DFT (r2SCAN) run on lithium terbium tetraphosphate (C2/c) finished: electron effective mass m* = 0.54 m₀
DFT (r2SCAN) run on LaAlSi (P-6m2) finished: lightness (L*) = 72, CIELAB a* = 8, CIELAB yellow-blue coordinate b* = 4, chroma C* = 9
DFT (r2SCAN) run on Ni₆Co₃S₈ (Imm2) finished: mean Ni Bader volume = 11.0 Å3, mean Co Bader volume = 10.7 Å3, mean S Bader volume = 18.5 Å3
DFT (r2SCAN) run on Zr₃SbN (Cmcm) finished: density of states at the Fermi level with spin-orbit coupling = 0.40 per eV per atom
DD-RSH-CAM run on ScAl₃B₄O₁₂ (C2) finished: offset of the lowest direct gap above the band gap calculated with DD-RSH-CAM = 0.00 eV
DFT (r2SCAN) run on ScHf₅Zr₃ (P6₃/mcm) finished: bare Drude plasma energy = 3.10 eV, minimum Drude plasma frequency over polarization directions = 2.63 eV, lowest bulk plasmon energy = 7.92 eV, total solar absorptance of an opaque surface = 42 %, visible transmittance T_vis at a film thickness of 10 nm = 20 %, spectral width of the hyperbolic regime = 0.00 eV
rev-vdW-DF2 run on Ag₃Cu₂ (C2/m) (remark: doubtful: it includes the strain energy of another functional's geometry) finished: ΔE_f = 0.10 eV atom⁻¹
DFT (r2SCAN) run on Ag₂MgF₈ (P2₁/c) finished: electron effective mass m* = 1.90 m₀
DFT (r2SCAN) run on Zr2GaSi (Amm2) finished: reflectance at a wavelength of 450 nm = 46 %, reflectance at a wavelength of 550 nm = 48 %, reflectance at a wavelength of 633 nm = 49 %, reflectance at a wavelength of 650 nm = 49 %
DFT (r2SCAN) run on Ge4SeTe3 (Cm) finished: directionally averaged hole effective mass (harmonic mean) = 0.154 m₀
hybrid DFT (HSE06) run on SrCrFeP₂ (I-4m2) finished: calculated energy gap = 0.00 eV
hybrid DFT (HSE06) run on ScSbTe₃ (C2/c) finished: calculated E_g^dir = 1.09 eV